Calculated properties

SrCuScTe₂Se (space group Cmcm, No. 63) / r2SCAN+rVV10 / rms displacement along one axis at 298 K (Sr): 0.108 Å / rms displacement along one axis at 298 K (Cu): 0.126 Å / rms displacement along one axis at 298 K (Sc): 0.099 Å / rms displacement along one axis at 298 K (Te): 0.093 Å / rms displacement along one axis at 298 K (Se): 0.093 Å